Calculated properties

CrAlHgF5 (Imma, no. 74); r2SCAN+U; volume of the unit cell 538.9 Å³; number of formula units Z 4
Nb3HfGe (I4/mmm, no. 139); DFT-r2SCAN; volume of the unit cell 366.8 Å³; number of formula units Z 4
TiPb3O6 (Cmc21, no. 36); r2SCAN+rVV10; volume of the unit cell 608.4 Å³; number of atoms in the cell 40
Zr2LaNaO6 (Pmn21, no. 31); MACE-MPA-0 (machine-learned potential); volume of the unit cell 277.0 Å³; number of atoms in the cell 20